Simulation summary

Formula; Space group; Method; Result
GaAlNSb; Pmc21; DFT-PBEsol; "volume of the conventional unit cell 145.6 Å³; number of formula units Z 2; volume per atom 18.20 Å³"
TaPdAl; I4mm, No. 107; rev-vdW-DF2; volume of the conventional unit cell (Z = 2) 93.49 Å³
half-Heusler LuPtBi; F-43m, No. 216; DFT (r2SCAN); volume of the conventional unit cell (Z = 4) 291.1 Å³
Ag2PbMgF6; P2_1/c, No. 14; DFT (r2SCAN); "volume of the conventional unit cell 289.6 Å³; number of atoms in the cell 20"